First-principles data

- ThAgSn2 (I4/mmm): Eliashberg theory (on r2SCAN's linear response, with PBEsol's spin-orbit correction) Sommerfeld coefficient γ (r2SCAN, SOC-corrected where applicable) 6.81 mJ/(mol K²), anisotropic Eliashberg Tc with the r2SCAN functional (incl. SOC correction, if any) 0.3 K, λep (r2SCAN, with any SOC correction) 0.44, Tc from the isotropic Eliashberg equations using r2SCAN with any SOC correction applied 0.3 K, London magnetic penetration depth of the defect-free crystal (r2SCAN plus any SOC correction) 65 nm, r2SCAN superconducting coherence length in the clean limit, including any spin-orbit correction 1756 nm
- Sb3Te6Y (R3m), (0001) face: r2SCAN+rVV10 γ_surf 0.2 J/m^2